Task: estimate the PET-OMat-S (machine-learned potential) result for Al5PAs4 in Imm2.
Answer: cell volume 459.5 Å³, number of atoms in the cell 20 and volume per atom 22.98 Å³

Task: estimate the PET-OMat-S (machine-learned potential) result for Ge₄C in No. 12.
Answer: cell volume 370.6 Å³ and number of formula units Z 4

Q: What does GGA-PBEsol give for BaHg₂P₂ in No. 164?
A: The cell volume (Z = 1) is 124.3 Å³ and the volume per atom is 24.87 Å³.

Task: estimate the HSE result for VRuIrGa in No. 216.
Answer: cell volume (Z = 4) 215.6 Å³

Task: estimate the r²SCAN result for half-Heusler TiPtSb.
Answer: cell volume 242.5 Å³, number of atoms in the cell 12 and volume per atom 20.21 Å³

Task: estimate the PBE+U result for ErEu₂Rh in No. 62.
Answer: cell volume (Z = 4) 502.7 Å³

Q: What does r2SCAN+rVV10 give for InCrNbO₇ in No. 148?
A: The cell volume (hexagonal axes, 60 atoms) is 800.4 Å³ and the volume per atom is 13.34 Å³.

Q: What does r²SCAN give for B2 AuZn in Pm-3m?
A: The cell volume is 31.26 Å³ and the number of atoms in the cell is 2.